Calculated properties

hybrid DFT (HSE06) predicts that a calcium vacancy defect in ordered CaMgGe0.5Si0.5 in P4mm (site 1a: 0 0 0) has a transition level above valence band (0/-1) of 0.01 eV, a transition level below conduction band (0/-1) of 0.48 eV, a transition level above valence band (-1/-2) of 0.04 eV and a transition level below conduction band (-1/-2) of 0.45 eV. r2SCAN+U predicts that TiVO4 in Cm (T = 600 K) has a lattice thermal conductivity (a) of 4.4 W/(m K), a lattice thermal conductivity (b) of 6.7 W/(m K) and a lattice thermal conductivity (c) of 7.4 W/(m K).